- wurtzite AlN (P63mc): PET-OMAD-S (machine-learned potential) unit-cell volume 41.86 Å³, number of atoms in the cell 4
- potassium magnesium yttrium nitride KMgYN2 (P-4m2): LDA unit-cell volume 102.8 Å³, number of atoms in the cell 5
- LiBiTeO6 (Imma): r2SCAN unit-cell volume 555.0 Å³, number of atoms in the cell 36, volume per atom 15.42 Å³
- niobium tungsten boride NbW2B4 (Immm): r2SCAN unit-cell volume 137.8 Å³, number of atoms in the cell 14
- Nb-W-Mo compound Nb5W4Mo (P4/mmm): PBEsol unit-cell volume 164.5 Å³, number of formula units Z 1
- Sc-Pd-Au-Zn compound ScPdAuZn (F-43m): r2SCAN unit-cell volume 264.6 Å³, number of atoms in the cell 16
- CaGaAlO4 (Imma): HSE06 unit-cell volume 313.6 Å³, number of atoms in the cell 28
- wurtzite BeO: r2SCAN unit-cell volume 27.40 Å³, number of formula units Z 2, volume per atom 6.850 Å³
- niobium molybdenum nitride Nb2MoN3 (P-6m2): r2SCAN unit-cell volume (Z = 1) 63.61 Å³
- Li-Hf-Pt-Al compound LiHfPtAl (F-43m): PET-OMAD-S (machine-learned potential) unit-cell volume 246.5 Å³, number of formula units Z 4
- Tc4Pt5B (R3m): r2SCAN unit-cell volume (hexagonal axes) 418.8 Å³, number of formula units Z 3
- bismuth scandium sulfide Bi3ScS6 (R-3): r2SCAN+rVV10 unit-cell volume (hexagonal axes) 1562 Å³, number of formula units Z 6
- Ti-Ir-Al compound TiIrAl2 (I4/mmm): r2SCAN+rVV10 unit-cell volume (8 atoms) 115.5 Å³
- zinc blende CdTe: LDA unit-cell volume (8 atoms) 268.4 Å³, volume per atom 33.55 Å³
- yttrium lutetium nickel antimonide Y3LuNi4Sb4 (P-43m): PBEsol unit-cell volume (Z = 1) 244.2 Å³
- Tl2ClI (Amm2): rev-vdW-DF2 unit-cell volume 284.3 Å³, number of formula units Z 2
- ordered Si0.5Ge0.5 (R-3m): SevenNet-0 (machine-learned potential) unit-cell volume (hexagonal axes) 261.7 Å³, number of atoms in the cell 12, volume per atom 21.81 Å³
- Co-Ni-Cu compound Co10NiCu (P3m1): EAM (force field) unit-cell volume 134.0 Å³, number of atoms in the cell 12
- NiAs-type SnCu (P63/mmc): PET-OMAD-S (machine-learned potential) unit-cell volume (4 atoms) 72.99 Å³
- orthorhombic MgGeN2 (Pna21): PBE unit-cell volume (Z = 4) 194.3 Å³
- ordered Ga0.5Al0.5P (P-4m2): RPBE+D3 unit-cell volume 83.42 Å³, number of atoms in the cell 4
- barium silicide BaSi3 (I4/mmm): r2SCAN unit-cell volume (Z = 8) 714.2 Å³
- vacancy-ordered double perovskite Cs2TeI6: PBEsol unit-cell volume (Z = 4) 1564 Å³
- titanium chromium boride Ti2CrB2 (P4/mbm): r2SCAN unit-cell volume 107.5 Å³, number of atoms in the cell 10, volume per atom 10.75 Å³